First-principles data

Crystal & Symmetry & Functional & Remark & Magnetic moment per formula unit [μB] \\
\hline
LaAgOTe & P4/nmm, No. 129 & r2SCAN & - & 0.00 \\
SmAlGe & I4$_{1}$md, No. 109 & PBE & other calculations of this phase find no net moment & 5.83 \\
Cr$_{2}$OTeI$_{2}$ & Pmm2, No. 25 & r2SCAN+rVV10 & another spin order may be lower & 6.16 \\
MnTcI6 & P-31m & r2SCAN+U+rVV10 & the magnetic order is undecided & 2.0 \\
Cu$_{17}$Sn$_{2}$ & R$\bar{3}$m, No. 166 & r2SCAN+rVV10 & - & 0.00 \\
Hf$_{11}$Ge$_{2}$N$_{10}$ & R$\bar{3}$m, No. 166 & r2SCAN & - & 0.00 \\
CoCrS$_{2}$Br$_{2}$ & P2$_{1}$/m, No. 11 & rev-vdW-DF2 & another spin order may be lower & 3.0 \\
Ba$_{2}$Cu$_{3}$O$_{4}$Cl$_{2}$ & I4/mmm, No. 139 & BEEF-vdW & - & 0.80 \\
Zr$_{2}$Co$_{3}$Ga & P6$_{3}$/mmc, No. 194 & PBEsol & - & 0.00 \\
marcasite-type iron diselenide & - & PBE0 & - & 0.00 \\
Co$_{4}$Rh$_{5}$Be$_{3}$ & P4/mmm, No. 123 & r2SCAN & - & 0.00 \\
Sc$_{4}$MgSnC$_{2}$ & P$\bar{6}$m2, No. 187 & r2SCAN & - & 0.00 \\
ZnAl$_{2}$Te$_{4}$ (zinc aluminum telluride) & Ama2, No. 40 & HSE06 & - & 0.00 \\
BaLa$_{3}$Bi$_{4}$ & Pm$\bar{3}$m, No. 221 & r2SCAN & - & 0.00 \\
AuGaBi & Cmce, No. 64 & PBE & - & 0.00 \\
Ti2AlB2 & P-6m2 & PBE & - & 0.00 \\